Simulation summary

RbNbMoO6 in P3, #143 by DFT-r2SCAN -> in-plane electron effective mass m*_ab 5.0 m_e
ScTlTe2O8 in P-3m1, #164 by DD-RSH-CAM -> theoretical min. direct gap 6.189 eV
Cu3Ag in P-1 by DFT-r2SCAN -> L* (CIELAB colour) 86, CIELAB red-green coordinate a* 1, b* 10, C* 10
Na3Cd2OsO6 in C2/m by DFT-r2SCAN -> mean local plus induced spin moment per Os atom 2.88 Bohr magnetons
YLu2F3Br6 in C2/m, #12, +1% uniaxial strain along [001] by r²SCAN+D3(BJ) (remark: without LO-TO splitting) -> highest-frequency Γ mode without LO–TO splitting 521 cm-1
BaAg4Cd in Cmmm by DFT-PBEsol -> formation energy from the elements -0.19 eV/atom
1T-platinum disulfide, sulfur vacancy, in the growth that favours it most by r²SCAN+rVV10 with HSE06 band edges -> midgap formation energy 1.80 eV
BaGd2S4 in Pnma, #62 by r²SCAN+rVV10 -> root mean square displacement (RMSD) of Ba along the crystallographic a axis at 298 K 0.096 Å, u_rms(Ba) along b at 298 K 0.087 Å, root-mean-square displacement of barium along the c axis at 298 K 0.097 Å, root mean square displacement (RMSD) of Gd along the crystallographic a axis at 298 K 0.092 Å, u_rms(Gd) along b at 298 K 0.080 Å, root-mean-square displacement of gadolinium along the c axis at 298 K 0.086 Å
TlBaVS4 in P21/m, #11 by r²SCAN+rVV10 -> m_h* along b 0.54 m_e, hole effective mass at 20° from the a axis 3.4 m_e, hole effective mass m_h* at 20° from the (001) normal 7.7 m_e
Bi3AmRu4O14 in R-3m, #166 by DFT-HSE06 -> theoretical E_g 0.61 eV
TlCa2AcTe4 in P2/m, #10 by r²SCAN+rVV10 -> energy separation between the two highest valence bands 0.71 eV
SrSc2Zn9 in R-3m, #166 by DFT-r2SCAN -> magnitude of e²qQ/h at the Sc site 5.54 MHz, highest nuclear quadrupole resonance frequency of scandium 1.19 MHz
ScAlCO in P63mc, #186, oxygen-site fluorine by DFT-HSE06 -> (0/+) CTL above the VBM 2.15 eV, (0/+) CTL below the CBM 0.02 eV
Au5Sn in R32, #155, +1.5% uniaxial strain along [0001], other dimensions held by DFT-PBEsol (remark: without LO-TO splitting) -> highest-frequency Γ mode without LO–TO splitting 132 cm-1
CuAlTeS in Cc by DFT-r2SCAN -> constant-volume specific heat (Cv, 298 K) 0.362 kJ/(kg K)
sphalerite zinc selenide, zinc-site zirconium by r²SCAN with HSE06 band edges (remark: further charges may be stable) -> emission FWHM at 300 K for hole capture in charge state +1 0.31 eV